{"formula": "Al2Zn2MgCa", "sg": "#164", "case": "at the lattice parameters of BaMgZn2Al2", "xc": "PBEsol+D3(BJ)", "DOS near EF (about ±0.2 eV) [states/eV per atom]": 0.407}
{"formula": "EuRbSiS4", "sg": "#19", "case": "temperature: 300 K", "xc": "r2SCAN+rVV10", "a-axis lattice thermal conductivity of a single 100 nm grain [W/(m K)]": 0.71, "intragrain lattice thermal conductivity along b for a grain size of 100 nm [W/(m K)]": 0.85, "c-axis κph within one 100 nm crystallite [W/(m K)]": 0.35}